- tetragonal AlMnLa₂O₆ (P4/mmm, No. 123): r²SCAN (remark: other calculations of this phase find no net moment) total spin moment 4.0 μB per formula unit
- tetragonal Cu₅Co₃ (P4/mmm, No. 123): HSE total spin moment 6.00 μB per formula unit
- monoclinic FeLi₂C₂O₆ (P2₁/c, No. 14): PBE+U total spin moment 0.00 μB per formula unit
- triclinic FeBi₇Sb₂₄S₄₈ (P1, No. 1): r²SCAN+rVV10 (remark: the magnetic order is undecided) total spin moment 5.00 μB per formula unit
- FePtNi (P1): r²SCAN (remark: another spin order may be lower) total spin moment 4.27 μB per formula unit
- monoclinic Pu₂CrK₃S₆ (C2/m, No. 12): r²SCAN total spin moment 13.00 μB per formula unit
- SrFeSbO5 (C2/c): HSE total spin moment 0.00 μB per formula unit
- monoclinic Ni₃P₄O₁₄ (P2₁/c, No. 14): r²SCAN+U total spin moment 4.00 μB per formula unit
- monoclinic BiGdO₃ (Cc, No. 9): r²SCAN (remark: the magnetic order is undecided) total spin moment 2.33 μB per formula unit
- rhombohedral ZnSr₇Ba₂₄O₃₂ (R3m, No. 160): r²SCAN0 total spin moment 0.00 μB per formula unit
- orthorhombic InLaSrS₄ (Pnma, No. 62): r²SCAN+rVV10 total spin moment 0.00 μB per formula unit
- tetragonal IrCs₂Cl₄Br₂ (I4/mmm, No. 139): r²SCAN (remark: another spin order may be lower) total spin moment 1.00 μB per formula unit
- cubic CoMn₃V₄ (Im3̄m, No. 229): r²SCAN total spin moment 1.8 μB per formula unit
- trigonal NbAlPtO₆ (P312, No. 149): r²SCAN total spin moment 0.00 μB per formula unit
- rhombohedral Cr₇Al₈Se₂₀ (R3m, No. 160): r²SCAN+rVV10 (remark: the magnetic order is undecided) total spin moment 26.00 μB per formula unit
- tetragonal Ag₂Pd₉Fe (P4/mmm, No. 123): r²SCAN total spin moment 5.6 μB per formula unit
- cubic cerium mononitride (Fm3̄m, No. 225): r²SCAN total spin moment 0.69 μB per formula unit
- CoNiCu2 (P-6m2): WC total spin moment 1.65 μB per formula unit
- hexagonal Ga₃Ni₂CoTi₃ (P6̄, No. 174): r²SCAN total spin moment 0.21 μB per formula unit
- hexagonal V₃Mn₂O₈ (P6₃, No. 173): r²SCAN+U total spin moment 13.0 μB per formula unit
- tetragonal PtNi₃ (I4/mmm, No. 139): HSE total spin moment 3.08 μB per formula unit
- orthorhombic Cr₄Zr₂Si₅ (Ibam, No. 72): r²SCAN total spin moment 0.00 μB per formula unit
- orthorhombic GaCa₂SbS₅ (Pnma, No. 62): r²SCAN+rVV10 total spin moment 0.00 μB per formula unit
- orthorhombic CuAsF₇ (Imma, No. 74): GGA-PBE total spin moment 0.00 μB per formula unit